monoclinic C8H4N2S2 in P2_1/c, no. 14 by HSE06+D3 => cell volume 387.3 Å³, number of formula units Z 2, volume per atom 12.10 Å³
rhombohedral CoRhAl4 in R-3m, no. 166 by PET-OMat-S (machine-learned potential) => unit cell volume (hexagonal axes, 18 atoms) 288.0 Å³
AlN by PBEsol => unit cell volume 41.81 Å³, number of atoms in the cell 4, volume per atom 10.45 Å³
monoclinic Cu2HgGeTe2SSe in Cm, no. 8 by r2SCAN+SOC => unit cell volume (Z = 2) 399.5 Å³
rhombohedral Ti3Nb2V2N7 in R3m, no. 160 by GFN1-xTB (tight binding) => conventional cell volume (hexagonal axes, Z = 3) 350.2 Å³
trigonal GeTiO4 in P321, no. 150 by optB88-vdW (remark: doubtful: the cell isn't fully relaxed) => unit cell volume 230.2 Å³, number of atoms in the cell 12
hexagonal CaHgPb in P6_3mc, no. 186 by r2SCAN => unit cell volume (6 atoms) 167.7 Å³
orthorhombic Rb2PdO2 in Immm, no. 71 by PBEsol => conventional cell volume 174.8 Å³, number of formula units Z 2
monoclinic YSc2AlN4 in Cm, no. 8 by PET-OMAD-S (machine-learned potential) => cell volume (Z = 2) 181.4 Å³
tetragonal Mg3Cu2 in P4/mbm, no. 127 by r2SCAN => cell volume 169.1 Å³, number of atoms in the cell 10
B20 CoSi by PBE => volume of the unit cell (8 atoms) 87.66 Å³, volume per atom 10.96 Å³
Li3MoO4 in Pmmn by r2SCAN => volume of the unit cell 163.5 Å³, number of atoms in the cell 16, volume per atom 10.22 Å³
orthorhombic ZrGaSb in Fdd2, no. 43 by r2SCAN => unit-cell volume (Z = 8) 493.0 Å³
monoclinic Sn3Pb5Se7Te in Pm, no. 6 by rev-vdW-DF2 => unit cell volume (Z = 1) 468.9 Å³
cubic Na2Ca2(O2)3 in I2_13, no. 199 by r2SCAN => unit cell volume 683.6 Å³, number of formula units Z 4
orthorhombic MnFeCo2Ni4 in Pmm2, no. 25 by PET-OMat-S (machine-learned potential) => unit cell volume (8 atoms) 88.89 Å³, volume per atom 11.11 Å³
pyrochlore Cd2Re2O7 by B3LYP => unit cell volume (88 atoms) 1106 Å³, volume per atom 12.57 Å³
monoclinic Mn2PI in Cm, no. 8 by PBE => cell volume V 163.6 Å³, number of atoms in the cell 8, volume per atom 20.45 Å³
AlCo3 in Pm-3m by PET-OMat-S (machine-learned potential) => unit cell volume 45.58 Å³, number of formula units Z 1, volume per atom 11.39 Å³
monoclinic AuCrF5 in C2/c, no. 15 by r2SCAN+U => unit cell volume 380.5 Å³, number of formula units Z 4
InGa2AlAs4 in Pm by PET-OMAD-S (machine-learned potential) => cell volume 193.0 Å³, number of atoms in the cell 8
tetragonal SrRuSb2 in P4/nmm, no. 129 by PBEsol => unit cell volume 204.8 Å³, number of formula units Z 2
cubic LaMnO3 by WC => cell volume (5 atoms) 57.11 Å³, volume per atom 11.42 Å³
tetragonal La2HfRh4Ge3 in P-4m2, no. 115 by r2SCAN => unit cell volume 191.8 Å³, number of formula units Z 1
h-TiAl2 by r2SCAN => unit cell volume (12 atoms) 188.6 Å³
rhombohedral Sn5SiC4 in R3m, no. 160 by rev-vdW-DF2 => unit cell volume (hexagonal axes) 518.8 Å³, number of formula units Z 3
LaAuO in P4/nmm by PBEsol => volume of the conventional unit cell (Z = 2) 119.4 Å³
RbCuMnTeS in C2221 by HSE06 (remark: not the ground state) => unit cell volume (20 atoms) 534.2 Å³
cubic LiLu4Co in F-43m, no. 216 by PBE => cell volume (96 atoms) 2287 Å³, volume per atom 23.82 Å³
tetragonal GaAl4As2P3 in I-4m2, no. 119 by r2SCAN => unit-cell volume 427.6 Å³, number of formula units Z 2
Ba16Ti7SiSe32 in Cm by HSEsol => cell volume V (112 atoms) 3386 Å³, volume per atom 30.23 Å³
cubic K2LiSb in F-43m, no. 216 by PBEsol => volume of the unit cell 473.4 Å³, number of atoms in the cell 16